- Cu4ScY (space group F-43m): DFT-r2SCAN E above hull 77 meV/atom, cohesive energy Ec 4.12 eV/atom, DOS(EF) 0.83 per eV per atom, band value of the electronic specific heat coefficient 11.82 mJ/(mol K²), crystallographic density Dx 6.80 g/cm^3
- AlY3 (space group Pm-3m): DFT-r2SCAN E above hull 64 meV/atom, cohesive energy Ec 4.18 eV/atom, DOS(EF) 0.79 per eV per atom, band value of the electronic specific heat coefficient 7.40 mJ/(mol K²), crystallographic density Dx 4.43 g/cm^3
- AlCo2Y2 (space group Immm): DFT-r2SCAN E above hull 8 meV/atom, cohesive energy Ec 4.53 eV/atom, DOS(EF) 0.42 per eV per atom, band value of the electronic specific heat coefficient 4.95 mJ/(mol K²), crystallographic density Dx 5.60 g/cm^3
- Ba6Bi3O2 (space group I4/mmm): r2SCAN+rVV10 E above hull 64 meV/atom, cohesive energy Ec 4.20 eV/atom, DOS(EF) 0.54 per eV per atom, band value of the electronic specific heat coefficient 14.0 mJ/(mol K²), crystallographic density Dx 6.17 g/cm^3, spin-orbit-corrected formation energy per atom -1.788 eV/atom
- Pd2RhLa3 (space group Cmmm): DFT-r2SCAN E above hull 84 meV/atom, cohesive energy Ec 4.99 eV/atom, DOS(EF) 0.56 per eV per atom, band value of the electronic specific heat coefficient 7.92 mJ/(mol K²), crystallographic density Dx 8.42 g/cm^3
- LaCuAg2 (space group C2/c): DFT-r2SCAN E above hull 38 meV/atom, cohesive energy Ec 3.59 eV/atom, DOS(EF) 0.61 per eV per atom, band value of the electronic specific heat coefficient 5.80 mJ/(mol K²), crystallographic density Dx 8.31 g/cm^3
- Ti8GaC4 (space group I4/m): DFT-r2SCAN E above hull 54 meV/atom, cohesive energy Ec 6.20 eV/atom, DOS(EF) 0.59 per eV per atom, band value of the electronic specific heat coefficient 17.9 mJ/(mol K²), crystallographic density Dx 4.80 g/cm^3
- RhFe4W (space group F-43m): DFT-r2SCAN E above hull 179 meV/atom, cohesive energy Ec 5.28 eV/atom, DOS(EF) 0.61 per eV per atom, band value of the electronic specific heat coefficient 8.64 mJ/(mol K²), crystallographic density Dx 11.31 g/cm^3, spin-orbit-corrected formation energy per atom 0.074 eV/atom